Calculations on YCu₃Sc₂S₆ (yttrium copper scandium sulfide) [P2/m, #10] with r2SCAN yield a magnetic moment of 0.00 μB per formula unit.
Calculations on RuAgBi₂O₆ (ruthenium silver bismuth oxide) [R3, #146] with r2SCAN (remark: other calculations of this phase find no net moment) yield a magnetic moment of 3.0 μB per formula unit.